DFT results

Within r2SCAN meta-GGA, Na2CaPbO4 (P2/m) is found to have a principal component of the electric field gradient at the calcium site of 2.69 ×10²¹ V/m², a η_Q(Ca) of 0.46, a Ca NQCC (absolute value) of 2.66 MHz, a highest ν_NQR(Ca) of 0.557 MHz, a principal component of the electric field gradient at the lead site of -27.2 ×10²¹ V/m² and a η_Q(Pb) of 0.44.
A neutral scandium vacancy defect (12-fold site) in trigonal Sc6RuP2 (P31m) (27-atom simulation cell) was studied in r2SCAN meta-GGA, where its average nearest-neighbor outward relaxation at the defect site equals -0.079 Å and its maximum displacement of a host atom from its unrelaxed position equals 0.453 Å.
monoclinic C2H4LiN5O6 (C2/c) was studied in r²SCAN+rVV10, where its average atomic basin volume of lithium from Bader analysis equals 3.4 Å3, its average atomic basin volume of carbon from Bader analysis equals 5.2 Å3, its average atomic basin volume of oxygen from Bader analysis equals 16.7 Å3, its average atomic basin volume of nitrogen from Bader analysis equals 10.3 Å3 and its average atomic basin volume of hydrogen from Bader analysis equals 2.1 Å3.
Rh2MnSi (P4/mmm) was studied in r2SCAN meta-GGA, where its Rh 4d orbital occupancy per atom equals 8.4, its barycentre of the filled part of the Rh 4d band referenced to the Fermi energy equals -3.51 eV, its Mn 3d orbital occupancy per atom equals 5.5, its barycentre of the filled part of the Mn 3d band referenced to the Fermi energy equals -3.15 eV, its Si 3p orbital occupancy per atom equals 2.8 and its barycentre of the filled part of the Si 3p band referenced to the Fermi energy equals -5.17 eV.
Hole-type charge carriers in rhombohedral MgPtO3 (R3c) was studied in HSE06 + spin-orbit coupling, where its thermopower at 600 K for a doping level of 1e+18 cm⁻³ equals 774 μV K⁻¹, its thermopower at 600 K for a doping level of 1e+19 cm⁻³ equals 575 μV K⁻¹, its thermopower at 600 K for a doping level of 1e+20 cm⁻³ equals 378 μV K⁻¹ and its thermopower at 600 K for a doping level of 1e+21 cm⁻³ equals 185 μV K⁻¹.
monoclinic Na4Li5(BO3)3 (C2/c) was studied in r2SCAN meta-GGA, where its square root of the per-axis mean-square displacement (MSD) of Na at 0 K equals 0.068 Å, its square root of the per-axis mean-square displacement (MSD) of Li at 0 K equals 0.080 Å, its square root of the per-axis mean-square displacement (MSD) of B at 0 K equals 0.054 Å and its square root of the per-axis mean-square displacement (MSD) of O at 0 K equals 0.062 Å.
Within r²SCAN+rVV10, MgZnTeSe (R3m) (at 300 K) is found to have a Λ_median of heat-carrying phonons of 100 nm, a median v_g of heat-carrying phonons of 2.0 km/s and a thermal-conductivity-weighted median phonon lifetime of 56 ps.
tetragonal BaPtIn3 (P4/nmm) was studied in r2SCAN meta-GGA, where its principal component of the electric field gradient at the barium site equals 3.95 ×10²¹ V/m², its η_Q(Ba) equals 0.00, its Ba NQCC (absolute value) equals 22.5 MHz and its highest ν_NQR(Ba) equals 11.3 MHz.
Within r2SCAN meta-GGA, orthorhombic Pd6PtAu5 (Immm) is found to have an absorptive part of the interband relative permittivity at 0.5 eV of 93, an absorptive part of the interband relative permittivity at 0.75 eV of 53, an absorptive part of the interband relative permittivity at 1 eV of 38, an absorptive part of the interband relative permittivity at 1.25 eV of 30, an absorptive part of the interband relative permittivity at 1.5 eV of 24 and an absorptive part of the interband relative permittivity at 2 eV of 16.
Within r²SCAN + spin-orbit coupling, hole-type charge carriers in monoclinic Ba2BiSbO6 is found to have a largest ratio of power factor to scattering time at 300 K of 21 ×10¹⁰ W/(m K² s), a largest ratio of power factor to scattering time at 600 K of 46 ×10¹⁰ W/(m K² s) and a largest ratio of power factor to scattering time at 900 K of 64 ×10¹⁰ W/(m K² s).
the monoclinic titanium trisulfide (001)/rock-salt thulium nitride (100) interface was studied in r²SCAN+rVV10 with HSE06 band edges (remark: 4f levels left out), where its valence band offset of TiS3 with respect to TmN equals -0.593 eV and its conduction band offset of TiS3 with respect to TmN equals -0.442 eV.
RhBi4 (P4/nbm) was studied in r²SCAN+rVV10, where its mean imaginary dielectric constant ε₂ due to interband transitions at wavelengths of 800 to 2500 nm equals 47.
monoclinic Ag2HfI8 (C2/m) was studied in r²SCAN+rVV10, where its enthalpy of formation equals -0.50 eV per atom.
amorphous Fe65B25Si10 was studied in r2SCAN meta-GGA (remark: a learned potential made the glass), where its ρ equals 6.84 g/cm3.
Within r²SCAN+rVV10, cubic BaAu3As3 (Pm-3n) is found to have an absorptive part of the interband relative permittivity at 3 eV of 9.3 and an absorptive part of the interband relative permittivity at 5 eV of 5.7.
Within r²SCAN+rVV10, orthorhombic Ba2SnSe3F2 (Pnma) is found to have a vibrational Helmholtz free energy at 50 K of 26 meV atom⁻¹, a vibrational Helmholtz free energy at 100 K of 21 meV atom⁻¹, a vibrational Helmholtz free energy at 200 K of -2 meV atom⁻¹, a vibrational Helmholtz free energy at 298 K of -36 meV atom⁻¹, a vibrational Helmholtz free energy at 600 K of -184 meV atom⁻¹ and a vibrational Helmholtz free energy at 1000 K of -440 meV atom⁻¹.